Computed values

Task: estimate the PET-MAD-S 1.6+D3(BJ) (machine-learned potential) result for Ba4Au2AsP in P2/m, #10.
Answer: Hill shear modulus 17.96 GPa, VRH Young's modulus 45.44 GPa, Hill-averaged Poisson ratio 0.265, longitudinal wave speed cL in a polycrystal 3.053 km/s, polycrystalline shear wave velocity 1.726 km/s and elastic Debye temperature θD 172.9 K

Q: What does PET-OMat-S (machine-learned potential) give for Ti4Nb2Ni9 in Cm, #8?
A: The Hill shear modulus is 54.08 GPa, the VRH Young's modulus is 146.5 GPa, the highest Γ-point phonon frequency of the simulation cell is 280.9 cm-1, the alloy formation enthalpy from the C2/m parent compounds Ti2Ni3 and Nb2Ni3 is 2.394 meV atom⁻¹, the Hill-averaged Poisson ratio is 0.354 and the longitudinal wave speed cL in a polycrystal is 5.601 km/s.